DFT results

ZrSnNi4 (F-43m), pressurized to 2.5 GPa
functional: HSE06
calculated band gap Eg: 0.00 eV

Sr2CaBr6 (C2/m), -1.5% strain applied along the [001] axis
functional: r2SCAN0
calculated band gap Eg: 6.48 eV